Simulation summary

[DFT (PBEsol)] Cu2ScIn5P4S4 (space group I-42m, no. 121): volume of the unit cell (32 atoms) = 737.9 Å³
[r2SCAN+rVV10] CuZrSbO5 (space group P-1, no. 2): unit cell volume (80 atoms) = 906.4 Å³, volume per atom = 11.33 Å³
[DFT (PBEsol)] NaBiHf2O6 (space group I-42m, no. 121): unit cell volume = 259.7 Å³, number of atoms in the cell = 20, volume per atom = 12.99 Å³
[DFT (r2SCAN)] Ca2Cu3Si5 (space group Ibam, no. 72): unit cell volume (40 atoms) = 647.6 Å³
[rev-vdW-DF2] BiTeCl (bismuth telluride chloride) (space group P6_3mc, no. 186): conventional cell volume = 198.0 Å³, number of atoms in the cell = 6, volume per atom = 33.00 Å³
[r2SCAN+rVV10] Ba6Bi2NS (space group Fm-3m, no. 225): cell volume V = 1490 Å³, number of formula units Z = 4, volume per atom = 37.25 Å³
[optPBE-vdW] PbZn4Te5 (space group I4/mmm, no. 139): unit cell volume (20 atoms) = 546.5 Å³
[DFT-LDA] AsSbSeTe2 (space group C2, no. 5): volume of the unit cell (Z = 4) = 562.7 Å³, volume per atom = 28.14 Å³
[MACE-MPA-0 (machine-learned potential)] TaCrC2 (space group P-6m2): unit cell volume = 46.41 Å³, number of atoms in the cell = 4
[PET-OMAD-S (machine-learned potential)] In4P3Sb (space group R3m, no. 160): volume of the unit cell (hexagonal axes) = 659.1 Å³, number of atoms in the cell = 24
[DFT (PBE)] Cd3SSeTe (space group Imm2, no. 44): unit-cell volume = 366.2 Å³, number of formula units Z = 2
[DFT (PBEsol)] InSb (indium(III) antimonide): unit cell volume (8 atoms) = 277.4 Å³